Within r²SCAN with HSE06 band edges, antisite Zn on the Ga sublattice in CuZn2GaS4 [I-42m] is found to have a transition level above valence band (0/-1) of 0.13 eV and a transition level below conduction band (0/-1) of 2.50 eV.
Within r²SCAN with HSE06 band edges, antisite S on the In sublattice in YIn3S6 [P21/m] (2e site (0.6, 0.25, 0.17)) is found to have a transition level above valence band (+3/+1) of 0.52 eV, a transition level below conduction band (+3/+1) of 1.45 eV, a transition level above valence band (+1/-1) of 0.80 eV and a transition level below conduction band (+1/-1) of 1.17 eV.
Within HSE06, a Ba-for-K substitution in KCdSb [P4/nmm] (remark: further charges may be stable) is found to have a transition level above valence band (+1/0) of 0.36 eV and a transition level below conduction band (+1/0) of 0.01 eV.
Within r²SCAN+rVV10 with HSE06 band edges, a F-for-Se substitution in La4N2Se3 [C2/c] (4e site (0, 0.4, 0.25)) (remark: further charges may be stable) is found to have a transition level above valence band (+1/0) of 2.35 eV and a transition level below conduction band (+1/0) of 0.04 eV.
Within DD-RSH-CAM, S on N's site in Ag3NSeO3 [R3c] is found to have a transition level above valence band (+1/0) of 1.85 eV, a transition level below conduction band (+1/0) of 0.73 eV, a transition level above valence band (0/-1) of 1.90 eV and a transition level below conduction band (0/-1) of 0.68 eV.
Within DD-RSH-CAM, a Se-for-As substitution in ScAsS3 [Pnma] is found to have a transition level above valence band (+1/0) of 0.69 eV, a transition level below conduction band (+1/0) of 1.12 eV, a transition level above valence band (0/-1) of 1.05 eV and a transition level below conduction band (0/-1) of 0.76 eV.
The H interstitial in scheelite-type LuVO4 [I41/a] was studied in r²SCAN with HSE06 band edges, where its transition level above valence band (+1/0) equals 2.94 eV and its transition level below conduction band (+1/0) equals 1.23 eV.
Within DD-RSH-CAM, the H interstitial in SrGa2O4 [P21] is found to have a transition level above valence band (+1/-1) of 5.60 eV and a transition level below conduction band (+1/-1) of 1.19 eV.
Within r²SCAN with HSE06 band edges, the H interstitial in Sr2ZnS3 [Pnma] is found to have a transition level above valence band (+1/-1) of 1.88 eV and a transition level below conduction band (+1/-1) of 1.49 eV.
Within HSE06, a Ge monovacancy in gamma-Ge3N4 [Fd-3m] (16d site (0.5, 0.5, 0.5)) is found to have a transition level above valence band (+1/0) of 1.43 eV, a transition level below conduction band (+1/0) of 2.01 eV, a transition level above valence band (0/-3) of 1.88 eV, a transition level below conduction band (0/-3) of 1.56 eV, a transition level above valence band (-3/-4) of 2.11 eV and a transition level below conduction band (-3/-4) of 1.34 eV.
Antisite Te on the Mo sublattice in Zn2MoO4(TeO3) [P21] was studied in HSE06, where its transition level above valence band (0/-2) equals 3.16 eV and its transition level below conduction band (0/-2) equals 1.64 eV.
Within HSE06, a F monovacancy in CH10AlFN2O6P2 [Cmcm] (remark: further charges may be stable) is found to have a transition level above valence band (+1/0) of 5.51 eV, a transition level below conduction band (+1/0) of 1.83 eV, a transition level above valence band (0/-1) of 5.91 eV and a transition level below conduction band (0/-1) of 1.43 eV.